## NaSr2GaP3 (space group C2/m)
DFT-r2SCAN results
distance to the next valence band: 0.19 eV

## K3PmEr2Te6 (space group C2/m, #12)
r²SCAN+rVV10 results
distance to the next valence band: 0.00 eV

## KNa3WO5 (space group C2/m, #12)
DFT-r2SCAN results
distance to the next valence band: 0.00 eV

## Bi2GeO5 (space group C2/c, #15)
DFT-r2SCAN results
distance to the next valence band: 0.00 eV

## Ag2In2SnS6 (space group C2/m, #12)
DFT-r2SCAN results
distance to the next valence band: 0.30 eV

## Cu2CdGeTe4 (space group I-42m, #121)
r²SCAN+rVV10 results
distance to the next valence band: 0.00 eV

## KSrInCl6 (space group P-31c)
r²SCAN+rVV10 results
distance to the next valence band: 0.00 eV

## Rb4PdSi2O7 (space group P-1)
DFT-r2SCAN results
distance to the next valence band: 0.10 eV